* CdZn3S4 [I-42m]: the study of doping limits (r²SCAN, against HSE06's band edges) p-type doping limit relative to the valence band maximum -0.20 eV, upper limit of the Fermi level under n-type doping, measured down from the CBM -0.087 eV